{"formula": "LaAlO₃(101̄4) (R3̄c) (distorted by relaxation)/IrO₂(100) (P4₂/mnm)", "xc": "r²SCAN+rVV10", "remark": "this method missed its lab check", "static permittivity of the film's bulk crystal along the normal": 26.4, "electronic permittivity of the film's bulk crystal along the normal": 4.42}